We ran r2SCAN on Ge9Si2Sn in P3m1, #156 and found that its cell volume (12 atoms) is 278.8 Å³.
When LaPd4Si4Y in P4/mmm, #123 is calculated with r2SCAN, the unit-cell volume is 176.5 Å³, the number of formula units Z is 1 and the volume per atom is 17.65 Å³.